First-principles data

Measurements on unstrained CrO3 (Ama2) find an optical gap of 2.0 eV (crystalline).
Task: estimate the r²SCAN result for chromium(VI) oxide (CrO3) in Ama2 (+1.6% biaxial strain in the (010) plane).
Answer: calculated band gap 2.29 eV